{"formula": "Ir₃Co₅", "sg": "Cmmm, #65", "xc": "DFT (r2SCAN)", "shear modulus [GPa]": 111, "Young's modulus [GPa]": 289, "Poisson ratio": 0.30, "density [g/cm³]": 14.5, "hydrostatic bulk modulus [GPa]": 240, "universal anisotropy index": 0.76}
{"formula": "Ir₅Ta₄Sb₅", "sg": "I4̄, #82", "xc": "DFT (r2SCAN)", "shear modulus [GPa]": 69.3, "Young's modulus [GPa]": 183, "Poisson ratio": 0.32, "density [g/cm³]": 12.9, "hydrostatic bulk modulus [GPa]": 173, "universal anisotropy index": 0.14}
{"formula": "BaTaSbO6", "sg": "P-31c", "xc": "DFT (r2SCAN)", "shear modulus [GPa]": 40.1, "Young's modulus [GPa]": 105, "Poisson ratio": 0.31, "density [g/cm³]": 6.26, "hydrostatic bulk modulus [GPa]": 83.4, "universal anisotropy index": 1.5}
{"formula": "Ga₂Mo₃VC₂", "sg": "P3m1, #156", "xc": "DFT (r2SCAN)", "shear modulus [GPa]": 109, "Young's modulus [GPa]": 277, "Poisson ratio": 0.27, "density [g/cm³]": 8.10, "hydrostatic bulk modulus [GPa]": 195, "universal anisotropy index": 0.53}
{"formula": "B20 OsSi", "xc": "DFT (r2SCAN)", "shear modulus [GPa]": 88, "Young's modulus [GPa]": 234}
{"formula": "YSBr", "sg": "Pmmn, #59", "xc": "r²SCAN+D4", "shear modulus [GPa]": 16, "Young's modulus [GPa]": 39}
{"formula": "ScHgIO₆", "sg": "P3̄1c, #163", "xc": "r²SCAN+D4", "shear modulus [GPa]": 24, "Young's modulus [GPa]": 67}
{"formula": "Ag₂LaCa₂", "sg": "P4/mbm, #127", "xc": "DFT (r2SCAN)", "shear modulus [GPa]": 16.3, "Young's modulus [GPa]": 42.8, "Poisson ratio": 0.31, "density [g/cm³]": 4.91, "hydrostatic bulk modulus [GPa]": 37.5, "universal anisotropy index": 0.36}
{"formula": "Hf₃SiO₈", "sg": "P4̄3m, #215", "xc": "r²SCAN+rVV10", "shear modulus [GPa]": 103, "Young's modulus [GPa]": 272}
{"formula": "Zr₂P₃S", "sg": "P4mm, #99", "xc": "DFT (r2SCAN)", "shear modulus [GPa]": 76.1, "Young's modulus [GPa]": 192, "Poisson ratio": 0.26, "density [g/cm³]": 5.01, "hydrostatic bulk modulus [GPa]": 134, "universal anisotropy index": 0.07}
{"formula": "In₃GeO₆", "sg": "Cmc2₁, #36", "xc": "DFT (r2SCAN)", "shear modulus [GPa]": 46, "Young's modulus [GPa]": 125}
{"formula": "Ca2ZrRuO6", "sg": "P21/c", "xc": "DFT (r2SCAN)", "shear modulus [GPa]": 76.4, "Young's modulus [GPa]": 200, "Poisson ratio": 0.31, "density [g/cm³]": 5.04, "hydrostatic bulk modulus [GPa]": 175, "universal anisotropy index": 0.25}
{"formula": "SnPt₃La", "sg": "P4mm, #99", "xc": "DFT (r2SCAN)", "shear modulus [GPa]": 46.6, "Young's modulus [GPa]": 123, "Poisson ratio": 0.32, "density [g/cm³]": 13.1, "hydrostatic bulk modulus [GPa]": 117, "universal anisotropy index": 0.03}
{"formula": "VHfF₆", "sg": "R3̄, #148", "xc": "DFT (r2SCAN)", "shear modulus [GPa]": 17, "Young's modulus [GPa]": 28}
{"formula": "Ni₂₆La₃", "sg": "P3̄m1, #164", "xc": "DFT (r2SCAN)", "shear modulus [GPa]": 70, "Young's modulus [GPa]": 184}
{"formula": "Ba2Mg5Ag4", "sg": "Fmmm", "xc": "DFT (r2SCAN)", "shear modulus [GPa]": 10.9, "Young's modulus [GPa]": 29.8, "Poisson ratio": 0.36, "density [g/cm³]": 4.69, "hydrostatic bulk modulus [GPa]": 33.8, "universal anisotropy index": 4.3}
{"formula": "InSc₂", "sg": "P6₃/mmc, #194", "xc": "DFT (r2SCAN)", "shear modulus [GPa]": 42.3, "Young's modulus [GPa]": 106, "Poisson ratio": 0.25, "density [g/cm³]": 4.92, "hydrostatic bulk modulus [GPa]": 70.6, "universal anisotropy index": 0.26}
{"formula": "Y₆Sb₅Te", "sg": "C2/m, #12", "xc": "r²SCAN+rVV10", "shear modulus [GPa]": 42.3, "Young's modulus [GPa]": 105, "Poisson ratio": 0.24, "density [g/cm³]": 5.96, "hydrostatic bulk modulus [GPa]": 66.5, "universal anisotropy index": 1.1}
{"formula": "AlTc₂Ti₃", "sg": "Fd3̄m, #227", "xc": "DFT (r2SCAN)", "shear modulus [GPa]": 17, "Young's modulus [GPa]": 50}
{"formula": "ZnCuNaSiS₄", "sg": "I4̄, #82", "xc": "DFT (r2SCAN)", "shear modulus [GPa]": 20, "Young's modulus [GPa]": 55}
{"formula": "CoMo₂B₂", "sg": "Immm, #71", "xc": "DFT (r2SCAN)", "shear modulus [GPa]": 211, "Young's modulus [GPa]": 521}
{"formula": "CoFe₂Ti", "sg": "F4̄3m, #216", "xc": "DFT (r2SCAN)", "shear modulus [GPa]": 88.1, "Young's modulus [GPa]": 224, "Poisson ratio": 0.27, "density [g/cm³]": 7.39, "hydrostatic bulk modulus [GPa]": 162, "universal anisotropy index": 0.36}
{"formula": "Pt₂PdBa₂", "sg": "Immm, #71", "xc": "DFT (r2SCAN)", "shear modulus [GPa]": 24.6, "Young's modulus [GPa]": 66.4, "Poisson ratio": 0.35, "density [g/cm³]": 10.2, "hydrostatic bulk modulus [GPa]": 72.2, "universal anisotropy index": 1.1}
{"formula": "GaPdLu", "sg": "Pnma, #62", "xc": "r²SCAN+rVV10", "shear modulus [GPa]": 33, "Young's modulus [GPa]": 92}